DFT results

crystal & space group & theory & remark & energy relative to the C2/c structure [meV/atom] \\
\hline
Se & R-3 & PET-OMAD-S+D3(BJ) (machine-learned potential) & doubtful: it relaxed to a cell whose proportions differ from the given one's by over 8% & -79.85 \\